| formula | space group | method | result |
|---|---|---|---|
| C7H9N3O | P21/c | r²SCAN+rVV10 | ΔE_hull 180 meV/atom; E_coh per atom 4.78 eV/atom; crystallographic density Dx 1.45 g/cm^3 |
| Pd5Rh4Fe4 | I4/m, no. 87 | r2SCAN | average QTAIM atomic volume of Fe 10.5 Å³; average QTAIM atomic volume of Rh 15.7 Å³; average QTAIM atomic volume of Pd 15.4 Å³ |
| PrAlO3 | R-3c | r2SCAN | vibrational free energy F_vib at T = 50 K 71 meV/atom; vibrational free energy F_vib at T = 100 K 70 meV/atom; vibrational free energy F_vib at T = 200 K 62 meV/atom; vibrational free energy F_vib at T = 298 K 48 meV/atom; vibrational free energy F_vib at T = 600 K -31 meV/atom; vibrational free energy F_vib at T = 1000 K -191 meV/atom |
| Nb5Cr4Mn | P4/mmm | r2SCAN | mean-field transition temperature TMF 598 K; Weiss temperature 584 K |